DFT results

compound; symmetry; method; result
Ti2ZnGa; Fm-3m; r²SCAN; "Ti–Ga nearest-neighbor distance 2.71 Å; Ti–Zn nearest-neighbor distance 2.71 Å"
Ti8S3; C2/m; r²SCAN; Ti–S nearest-neighbor distance 2.43 Å
PuRuB4; Cmmm; r²SCAN; "smallest boron–boron separation d_min 1.73 Å; Ru–B nearest-neighbor distance 2.26 Å; Pu–B nearest-neighbor distance 2.65 Å"
Sc3Ni4Sn2; P-3m1; r²SCAN; "smallest nickel–nickel separation d_min 2.59 Å; Ni–Sn nearest-neighbor distance 2.60 Å; Sc–Ni nearest-neighbor distance 2.61 Å"